[MACE-MPA-0 (machine-learned potential)] ordered CdSe0.25S0.75 (space group No. 221): volume of the conventional unit cell (8 atoms) = 172.6 Å³
[DFT (PBEsol)] D0c AlPt3: cell volume V (Z = 4) = 232.9 Å³
[PET-OMat-S (machine-learned potential)] InRhHf4 (space group No. 123): unit cell volume = 123.9 Å³, number of formula units Z = 1
[r2SCAN+U] W2CoYO8 (space group No. 3): unit-cell volume (Z = 2) = 285.6 Å³
[MACE-MPA-0 (machine-learned potential)] In4Se3S2 (space group No. 12): conventional cell volume = 473.6 Å³, number of formula units Z = 2, volume per atom = 26.31 Å³
[EAM (force field)] hcp Fe: unit cell volume = 23.89 Å³, number of atoms in the cell = 2
[HSE06 hybrid DFT] Mn2Ba3O5 (space group No. 71) (remark: not the ground state): volume of the conventional unit cell (Z = 2) = 327.9 Å³, volume per atom = 16.40 Å³
[r2SCAN meta-GGA] Li2CN2 (space group No. 139): volume of the unit cell (Z = 2) = 116.4 Å³
[CHGNet 0.3.0 (machine-learned potential)] TaLa2AsO8 (space group No. 8): cell volume V (24 atoms) = 317.8 Å³
[r2SCAN meta-GGA] SnNi2Sb (space group No. 187): conventional cell volume = 67.96 Å³, number of atoms in the cell = 4, volume per atom = 16.99 Å³
[DFT-LDA] GaCuO2 (space group No. 156): volume of the conventional unit cell (Z = 1) = 46.20 Å³
[PBEsol+SOC] Li (space group No. 229): unit-cell volume = 40.92 Å³, number of atoms in the cell = 2, volume per atom = 20.46 Å³
[DFT (PBEsol)] β-Zn2V2O7 (space group C2/m): unit-cell volume (Z = 2) = 264.6 Å³
[RPBE] BaSrHf2O6 (space group Amm2) (remark: doubtful): unit cell volume = 297.4 Å³, number of formula units Z = 2, volume per atom = 14.87 Å³
[r2SCAN0] GaNaF4 (space group No. 88): unit-cell volume = 288.0 Å³, number of atoms in the cell = 24, volume per atom = 12.00 Å³
[SevenNet-l3i5 (machine-learned potential)] AlIrZr (space group No. 189): cell volume V = 158.6 Å³, number of atoms in the cell = 9
[r2SCAN+D3(BJ)] WMoS2Te2 (space group Cm): unit cell volume = 266.3 Å³, number of atoms in the cell = 12
[r2SCAN meta-GGA] LaMgSi2 (space group I41/amd): unit cell volume (32 atoms) = 692.8 Å³
[r2SCAN meta-GGA] ZnSnPAs (space group I212121): volume of the conventional unit cell = 382.4 Å³, number of formula units Z = 4
[r2SCAN meta-GGA] InCuCs2Cl6 (space group No. 225): unit cell volume = 1070 Å³, number of formula units Z = 4
[PET-MAD-S 1.6+D3(BJ) (machine-learned potential)] C2H8ClN (space group No. 12): conventional cell volume = 449.0 Å³, number of formula units Z = 4
[r2SCAN meta-GGA] OsCr7Pb8O32 (space group No. 1): volume of the unit cell (Z = 1) = 709.0 Å³
[DFT (PBEsol)] In2BNP2 (space group No. 8): unit-cell volume = 202.0 Å³, number of formula units Z = 2, volume per atom = 16.83 Å³
[r2SCAN-L] ZnAgPd (space group No. 107): cell volume V (Z = 2) = 93.44 Å³, volume per atom = 15.57 Å³